Computed values

| formula | space group | case | theory | remark | result | experiment |
|---|---|---|---|---|---|---|
| cubic AlCrHfRu | No. 216 | biaxial ε<sub>∥</sub> = +2.4%, (111) plane | WC | - | maximum spin magnetic moment on a single atom 2.808 Bohr magnetons | - |
| cubic BBaCaO<sub>6</sub>Ru | No. 216 | - | HSE06 hybrid DFT | not the ground state | maximum spin magnetic moment on a single atom 1.696 Bohr magnetons | - |
| orthorhombic F<sub>6</sub>NNiO<sub>2</sub> | No. 65 | at a pressure of 1.5 GPa | HSE06+D3(BJ) | - | maximum spin magnetic moment on a single atom 0.697 Bohr magnetons | - |
| Co2P2O7 | P21/c | - | r2SCAN+rVV10 | not the ground state | maximum spin magnetic moment on a single atom 2.655 Bohr magnetons | - |
| trigonal Co<sub>4</sub>FeNi(11-20) surface | No. 156 | 7.4 Å thick layer | r2SCAN meta-GGA | - | maximum spin magnetic moment on a single atom 3.243 Bohr magnetons | - |
| AcCuSeO6 | P312 | on the lattice of AcCuTeO6 | HSE06 hybrid DFT | doubtful: two programs disagree under PBEsol | maximum spin magnetic moment on a single atom 1.048 Bohr magnetons | - |
| monoclinic FeNb<sub>2</sub>O<sub>6</sub> | No. 12 | - | r2SCAN meta-GGA | - | maximum spin magnetic moment on a single atom 3.635 Bohr magnetons | FeNb2O6 (Pbcn): ordered moment = 3.87 μB (for Fe, 4.2 K) |
| trigonal CrCs<sub>2</sub>H<sub>6</sub>Li | No. 164 | ferromagnetic (0001) sheets with alternating magnetization | LDA+SOC | - | maximum spin magnetic moment on a single atom 2.895 Bohr magnetons; maximum absolute site-resolved orbital moment m<sub>orb</sub> 0.023 Bohr magnetons | - |